r2SCAN run on K3Sr2AmO6 (space group C2/m) finished: magnetic moment = 0.3 μB per atom